{"compound": "Ga27As26N", "space_group": "P1", "system": "N on Ga's site, site 1a at 0.26 0.52 0.93", "method": "r2SCAN with HSE06 band edges", "remark": "further charges may be stable", "(+1/0) level relative to the valence band maximum [eV]": 0.21, "(+1/0) level's depth below the conduction band minimum [eV]": 0.86, "(0/−1) level relative to the valence band maximum [eV]": 0.96, "(0/−1) level's depth below the conduction band minimum [eV]": 0.11, "(−1/−2) level relative to the valence band maximum [eV]": 0.97, "(−1/−2) level's depth below the conduction band minimum [eV]": 0.10}
{"compound": "V3Re", "space_group": "Fm-3m, #225", "method": "r²SCAN", "remark": "the magnetic order is undecided", "maximum atomic magnetic moment μ_max [μB]": 0.19, "saturation magnetisation μ_0M_s [T]": 0.04, "absolute DOS spin polarization at E_F [%]": 12, "ferromagnetic stabilization energy relative to the lowest competing magnetic order [meV per magnetic atom]": 1}
{"compound": "LaZn2Ge", "space_group": "P4/mmm, #123", "method": "r²SCAN", "average net Bader charge per La atom [e]": 1.30, "average net Bader charge per Zn atom [e]": -0.21, "average net Bader charge per Ge atom [e]": -0.87}
{"compound": "Cu2Al2TeS3(11-1)", "space_group": "C2, #5", "system": "Cu-terminated, with 2 S beneath, from the bulk band edges", "method": "r²SCAN", "conduction band minimum below the vacuum level [eV]": 4.01}
{"compound": "Sr2MgZnN", "space_group": "P4/mmm, #123", "method": "PBEsol", "minimum optical phonon frequency ω_min at the Γ point (imaginary modes negative) [cm-1]": 54.01}
{"compound": "CaNi3PtB", "space_group": "P6/mmm, #191", "method": "r²SCAN", "Ca 3d partial density of states at the Fermi level per eV per Ca atom": 0.12, "Ni 3d partial density of states at the Fermi level per eV per Ni atom": 0.39, "Pt 5d partial density of states at the Fermi level per eV per Pt atom": 0.45, "B 2p partial density of states at the Fermi level per eV per B atom": 0.18}
{"compound": "C2F6Hg2O6S2", "space_group": "P-1, #2", "system": "at 1.5 GPa", "method": "HSE06+BSE", "E_b^exc of the direct-exciton ground state [eV]": 1.391, "excitation energy of the lowest-lying bright excitonic state [eV]": 3.516, "real part of the complex refractive index at 589 nm with excitonic effects": 1.801}
{"compound": "ScWB4", "space_group": "P6/mmm, #191", "method": "r²SCAN", "Sc 3d partial density of states at the Fermi level per eV per Sc atom": 0.28, "W 5d partial density of states at the Fermi level per eV per W atom": 0.78, "B 2p partial density of states at the Fermi level per eV per B atom": 0.12}
{"compound": "MgZrInGa", "space_group": "Pmmm, #47", "method": "r²SCAN", "V_zz(Ga) [×10²¹ V/m²]": 8.35, "EFG asymmetry parameter η at the Ga site": 0.73, "size of the Ga NMR quadrupolar coupling C_Q [MHz]": 34.5, "highest NQR transition frequency for Ga [MHz]": 18.7}
{"compound": "nickel ditelluride (0001)/tin disulfide (0001) stack", "method": "r2SCAN+rVV10 with HSE06 band edges", "remark": "this method failed a lab check: a barrier's change between two metals on one substrate", "electron Schottky barrier [eV]": 0.288, "hole Schottky barrier [eV]": 2.00}
{"compound": "LaIrIn2", "space_group": "Cmcm, #63", "method": "r²SCAN", "remark": "has imaginary modes; without LO-TO splitting", "highest phonon wavenumber at q = 0 (without LO–TO splitting) [cm-1]": 155}
{"compound": "WMoS4", "space_group": "P-6m2", "system": "carriers: holes", "method": "full matrix elements in PBEsol, on HSE06's bands", "hole mobility calculated with full matrix elements [cm²/(V s)]": 840}
{"compound": "BaCrO4", "space_group": "Pnma", "method": "vdW-DF2", "remark": "from a calculation that gave no moduli", "second-order elastic constant C11 [GPa]": 79.9, "second-order elastic constant C12 [GPa]": 42.9, "second-order elastic constant C13 [GPa]": 37.0, "second-order elastic constant C33 [GPa]": 97.0, "second-order elastic constant C44 [GPa]": -1.2, "second-order elastic constant C66 [GPa]": 13.2}
{"compound": "MoB2O6", "space_group": "Ibam, #72", "method": "r²SCAN", "electron effective mass m_e* along the c direction [m_0]": 2.3}
{"compound": "ZrZn", "space_group": "Pm-3m, #221", "system": "mobile electrons", "method": "HSE06 with spin–orbit coupling", "thermopower at 300 K for a doping level of 1e+18 cm⁻³ [μV/K]": 35, "thermopower at 300 K for a doping level of 1e+19 cm⁻³ [μV/K]": 35, "thermopower at 300 K for a doping level of 1e+20 cm⁻³ [μV/K]": 30, "thermopower at 300 K for a doping level of 1e+21 cm⁻³ [μV/K]": -44}
{"compound": "wurtzite AlN", "space_group": "P63mc", "system": "O on N's site next to Y on Al's site", "method": "r²SCAN", "lowest calculated energy vs. the NN pair (charge +1, separation 3.08 Å) [eV]": 0.79, "lowest calculated energy vs. the NN pair (charge +1, separation 3.64 Å) [eV]": 0.60, "lowest calculated energy vs. the NN pair (charge +1, separation 4.37 Å) [eV]": 0.53}
{"compound": "CeSe2I2", "space_group": "C2/m, #12", "method": "r2SCAN+rVV10", "calculated monolayer bandgap E_g [eV]": 0.77, "calculated minimum vertical band gap of the free-standing layer [eV]": 0.78, "calculated E_g (monolayer, with SOC) [eV]": 0.68}
{"compound": "SiMgOx glass (Si:Mg = 64:36)", "method": "r²SCAN", "remark": "a learned potential made the glass", "form. energy [eV per atom]": -2.906}
{"compound": "In4SnPb3", "space_group": "C222, #21", "method": "AM05", "heat of formation [eV per atom]": 0.01}
{"compound": "Al8As7P", "space_group": "F-43m", "system": "(100) surface", "method": "r²SCAN", "surface energy [J/m^2]": 1.24}
{"compound": "Ir3Si2", "space_group": "P-3m1, #164", "system": "ε_biax = +1% in the (0001) plane", "method": "r²SCAN", "strain component in the direction normal to (0001) [%]": -1.338}
{"compound": "MgSe2", "space_group": "C2/m, #12", "method": "PBEsol", "remark": "doubtful: it relaxed to a cell whose proportions differ from the given one's by over 8%", "mean atomic volume [Å³/atom]": 24.5}
{"compound": "Zr2Ni(101) deposited on copper zinc germanium selenide (101)", "method": "r2SCAN+rVV10", "remark": "this method failed a lab check: work of separation", "work of separation [J/m^2]": 3.43}
{"compound": "BaCaMgAsP", "space_group": "Cmc21, #36", "system": "p-type conduction", "method": "r2SCAN with spin–orbit coupling", "remark": "The undoped crystal's own electrons and holes change the coefficient by 10 μV/K or more up to 10¹⁸ per cm³ at 900 K, and the second set's often at heavier doping and lower temperature too. Those values hang on the gap, and on giving electrons and holes the same relaxation time. r2SCAN usually makes a gap too narrow. HSE06 gives these bands a gap of 1.29 eV", "thermopower at 600 K for a doping level of 1e+18 cm⁻³ [μV/K]": 552, "thermopower at 600 K for a doping level of 1e+19 cm⁻³ [μV/K]": 356, "thermopower at 600 K for a doping level of 1e+20 cm⁻³ [μV/K]": 179, "thermopower at 600 K for a doping level of 1e+21 cm⁻³ [μV/K]": 60}